Simulation summary

With r2SCAN+rVV10, we obtain for PdLiH2F8 [P-1] a Curie temperature of 17 K, a mean field temperature of 42 K, a Curie Weiss temperature of 42 K, a magnon bandwidth of 45 meV, a spin wave stiffness of 26 meV Å² and an exchange stiffness of 0.08 pJ/m. With DFT (r2SCAN), we obtain for barium rhodium ruthenium oxide (Ba3Rh2RuO9) [R3m] a Curie temperature of 15 K, a mean field temperature of 20 K, a Curie Weiss temperature of 20 K, a magnon bandwidth of 9.2 meV, a spin wave stiffness of 34 meV Å² and an exchange stiffness of 0.13 pJ/m. Calculations on silver nickel selenide (AgNi5Se8) [F-43m] with DFT (r2SCAN) yield a Curie temperature of 257 K, a mean field temperature of 312 K and a magnon bandwidth of 367 meV. With r2SCAN+U, we obtain for strontium copper ruthenium oxide (SrCuRuO6) [C2] a Curie temperature of 14 K, a mean field temperature of 21 K, a Curie Weiss temperature of 21 K, a magnon bandwidth of 18 meV, a spin wave stiffness of 36 meV Å² and an exchange stiffness of 0.12 pJ/m. With r2SCAN+U, we obtain for lithium manganese protactinium oxide (Li3Mn4PaO12) [Im-3] a Curie temperature of 37 K, a mean field temperature of 45 K, a Curie Weiss temperature of 45 K, a magnon bandwidth of 13 meV, a spin wave stiffness of 34 meV Å² and an exchange stiffness of 0.88 pJ/m. With r2SCAN+U, we obtain for magnesium chromium oxide (MgCrO3) [Pnma] a Curie temperature of 224 K, a mean field temperature of 317 K, a Curie Weiss temperature of 317 K, a magnon bandwidth of 156 meV, a spin wave stiffness of 203 meV Å² and an exchange stiffness of 3.5 pJ/m. Calculations on potassium sodium zinc fluoride (K2NaZnF6) [Fm-3m] with DFT (r2SCAN) yield a Curie temperature of 102 K, a mean field temperature of 127 K, a Curie Weiss temperature of 127 K and a magnon bandwidth of 87 meV. Calculations on VMgP2O7 [P-1] with r2SCAN+U yield a Curie temperature of 3.5 K, a mean field temperature of 6.2 K, a Curie Weiss temperature of 6.2 K, a magnon bandwidth of 1.9 meV, a spin wave stiffness of 3.1 meV Å² and an exchange stiffness of 0.03 pJ/m.